Q: What does PBE0 give for Gd2CuO4 in I4/mmm (remark: in its own antiferromagnetic order)?
A: The total spin moment is 0.00 μB per formula unit.

Task: estimate the DFT (r2SCAN) result for YBi₂AlO₆ in R3.
Answer: total spin moment 0.00 μB per formula unit

Q: What does DFT (PBEsol) give for NpNi₂Pb₂ in I4/mmm?
A: The total spin moment is 0.00 μB per formula unit.

Task: estimate the DFT (r2SCAN) result for Fe₄Co₆Pd₅Pt in P-1 (remark: another spin order may be lower).
Answer: total spin moment 25.51 μB per formula unit

Task: estimate the DFT (r2SCAN) result for ZnOs₂O₆ in P4₂/mnm.
Answer: total spin moment 0.00 μB per formula unit

Q: What does r2SCAN+rVV10 give for AlVSeS3 in P-1?
A: The total spin moment is 1.5 μB per formula unit.

Task: estimate the r2SCAN+rVV10 result for KNaLi12S7 in P-6.
Answer: total spin moment 0.00 μB per formula unit

Q: What does DFT (r2SCAN) give for Pd₄Mn₅PtNi₄ in Amm2 (remark: not the ground state)?
A: The total spin moment is 24.97 μB per formula unit.

Q: What does r2SCAN+rVV10 give for BiCdO₂I in Cmc2₁?
A: The total spin moment is 0.00 μB per formula unit.

Q: What does r2SCAN+rVV10 give for KBeBi in P63/mmc?
A: The total spin moment is 0.00 μB per formula unit.

Task: estimate the MS-B86bl result for Ba₄Fe in Pm-3m (remark: another spin order may be lower).
Answer: total spin moment 2.12 μB per formula unit

Task: estimate the DFT (r2SCAN) result for VTe₄O₁₂ in P1.
Answer: total spin moment 0.00 μB per formula unit

Q: What does DFT (r2SCAN) give for Hf₄GaC₂ in P6₃/mmc?
A: The total spin moment is 0.00 μB per formula unit.

Task: estimate the hybrid DFT (HSE06) result for CoPtPdCu in F-43m (remark: another spin order may be lower).
Answer: total spin moment 2.59 μB per formula unit

Q: What does DFT (r2SCAN) give for Sc₅In₂O₂ in Imma (remark: the magnetic order is undecided)?
A: The total spin moment is 0.57 μB per formula unit.

Task: estimate the DFT (PBEsol) result for SmIrPt in Imma (remark: another spin order may be lower).
Answer: total spin moment 5.56 μB per formula unit